First-principles data

| Crystal | Space group | Method | Electronic permittivity by r2SCAN |
|---|---|---|---|
| Ba3Zr2O7 | I4/mmm | DFT-r2SCAN | 4.27 |
| ordered Ga0.5Al0.5Sb | No. 160 | DFT-r2SCAN | 12.28 |
| SrGa2Se4 | No. 66 | DFT-r2SCAN | 5.81 |
| ordered CuAlTe0.5Se1.5 | No. 5 | DFT-r2SCAN | 7.43 |